Computed values

formula & symmetry & functional & total spin moment M$_{spin}$ with spin–orbit coupling (SOC) [μB per formula unit] \\
\hline
La3BiN & P63/mmc & r²SCAN+rVV10 & 0.61 \\